Computed values

rhombohedral Pd2NiSn4 [R-3m] by r2SCAN+rVV10 → unit cell volume (hexagonal axes, 21 atoms) 419.0 Å³, volume per atom 19.95 Å³
trigonal KAg(CN)2 [P-31m] by r²SCAN → unit cell volume (Z = 3) 404.8 Å³
trigonal Ba8Mn3Ta4O24 [P-3m1] by r2SCAN+U → unit cell volume 526.1 Å³, number of atoms in the cell 39
monoclinic LaLuAl2O6 [Pm] by r²SCAN → unit cell volume (10 atoms) 120.9 Å³
trigonal TiNb2 [P-3m1] by GGA-PBEsol → unit cell volume 51.44 Å³, number of atoms in the cell 3
Li2CuO3 [C2/m] by r2SCAN+U → unit cell volume 199.2 Å³, number of formula units Z 4
tetragonal TlGaPAs [I-4m2] by GGA-PBEsol → unit cell volume 793.1 Å³, number of atoms in the cell 32
orthorhombic HoRe2Fe10 [Immm] by GGA-PBE → unit cell volume (Z = 2) 339.8 Å³, volume per atom 13.07 Å³